Compound, Space group, System, Method, Remark, Result, measured
melt-quenched amorphous GaSeS (atomic ratio Ga:Se:S = 18:33:49), -, -, r²SCAN+rVV10, a learned potential made the glass, mass density 3.38 g/cc, -
monoclinic La3Ag4Zn2, No. 12, -, r2SCAN, -, worst-axis ρ0λ 23.4 ×10⁻¹⁶ Ω m², -
chalcopyrite MgGeP2, -, -, r²SCAN+D3(BJ), -, theoretical E_gap 1.69 eV, "MgGeP2 (sphalerite, F-43m): band gap = 2.0 eV"
tetragonal Cd4TeSe2S, No. 121, "H interstitial, in the growth that favours it most", r²SCAN+rVV10 with HSE06 band edges, -, formation energy at the VBM for charge state +1 0.55 eV; formation energy at the VBM for charge state -1 3.37 eV, -